At the r²SCAN+U level, Li3Co3CrO8 [No. 12] shows a net magnetic moment of 0.00 μB per formula unit.
At the r2SCAN meta-GGA level, Rb2CaMgH6 [No. 225] shows a magnetic moment per formula unit of 0.00 μB.
According to r2SCAN meta-GGA, CsZnAsSe4 [No. 82] has a magnetic moment of 0.00 μB/formula unit.
At the DFT (PBEsol) level, Fe3Ge [No. 223] shows a total spin moment per formula unit of 6.72 μB.
At the r²SCAN+rVV10 level, AgMnTe2 [No. 72] shows a magnetic moment per formula unit of 4.0 μB.
According to r2SCAN meta-GGA, Sm12ScPd11AgSn11 [No. 38] (remark: 4f moments left out) has a magnetic moment of 0.00 μB/formula unit.
At the r2SCAN meta-GGA level, PuAu2Zn3 [No. 191] shows a net magnetic moment of 5.96 μB per formula unit.
According to r²SCAN+D4, BiF5 [I4/mcm] has a net moment per formula unit of 0.00 μB.